Calculated properties

1. Fe9Ga7O24 (P1): r2SCAN+U first-neighbor distance r(Ga–O) 1.82 angstrom, first-neighbor distance r(Fe–O) 1.88 angstrom
2. TiW (Cmmm): DFT (r2SCAN) closest W–W contact distance 2.69 angstrom, first-neighbor distance r(Ti–W) 2.77 angstrom, closest Ti–Ti contact distance 2.78 angstrom
3. tetragonal Al4AuBa2Ge3 (P-4m2): DFT (r2SCAN) first-neighbor distance r(Al–Ge) 2.63 angstrom, first-neighbor distance r(Au–Al) 2.63 angstrom, first-neighbor distance r(Ba–Au) 3.48 angstrom
4. monoclinic URb2B2O7 (C2/c): DFT (r2SCAN) first-neighbor distance r(B–O) 1.35 angstrom, first-neighbor distance r(U–O) 1.84 angstrom, first-neighbor distance r(Rb–O) 2.85 angstrom
5. rhombohedral ordered LaSb0.5P0.5 (R-3m): r2SCAN+rVV10 first-neighbor distance r(La–P) 3.06 angstrom, first-neighbor distance r(La–Sb) 3.23 angstrom
6. orthorhombic AlZn2CaSi (Imm2): DFT (r2SCAN) first-neighbor distance r(Zn–Si) 2.41 angstrom, closest Zn–Zn contact distance 2.54 angstrom, first-neighbor distance r(Zn–Al) 2.55 angstrom, first-neighbor distance r(Ca–Si) 3.12 angstrom
7. Ba2HfMoO6 (I4/mmm): r2SCAN+U first-neighbor distance r(Mo–O) 2.02 angstrom, first-neighbor distance r(Hf–O) 2.07 angstrom, first-neighbor distance r(Ba–O) 2.90 angstrom
8. tetragonal indium antimonide (InSb) (P42/mnm): r2SCAN+rVV10 first-neighbor distance r(In–Sb) 2.81 angstrom
9. orthorhombic Sn2MnSbTe5 (Cmc21): r2SCAN+rVV10 first-neighbor distance r(Mn–Te) 2.67 angstrom, first-neighbor distance r(Sb–Te) 2.82 angstrom, first-neighbor distance r(Sn–Te) 2.99 angstrom
10. Rh2As (Pnma): DFT (r2SCAN) first-neighbor distance r(Rh–As) 2.38 angstrom
11. tetragonal BeZnSi2N4 (I-4): DFT (r2SCAN) first-neighbor distance r(Si–N) 1.74 angstrom, first-neighbor distance r(Be–N) 1.82 angstrom, first-neighbor distance r(Zn–N) 1.98 angstrom
12. rhombohedral Np3PaNa4N8 (R-3m): DFT (r2SCAN) first-neighbor distance r(Np–N) 2.26 angstrom, first-neighbor distance r(Pa–N) 2.30 angstrom, first-neighbor distance r(Na–N) 2.68 angstrom
13. tetragonal ordered Ba0.25Sr0.75NbO3 (P4/mmm): DFT (r2SCAN) first-neighbor distance r(Nb–O) 2.01 angstrom, first-neighbor distance r(Sr–O) 2.83 angstrom, first-neighbor distance r(Ba–O) 2.87 angstrom
14. tetragonal SnLa4Te3 (I4/mmm): r2SCAN+rVV10 first-neighbor distance r(La–Sn) 3.19 angstrom, first-neighbor distance r(La–Te) 3.25 angstrom
15. Cu3Si (Pm-3n): DFT (r2SCAN) closest Cu–Cu contact distance 2.28 angstrom, first-neighbor distance r(Cu–Si) 2.54 angstrom
16. monoclinic ZnLaF5 (C2/c): DFT (r2SCAN) first-neighbor distance r(Zn–F) 1.95 angstrom, first-neighbor distance r(La–F) 2.29 angstrom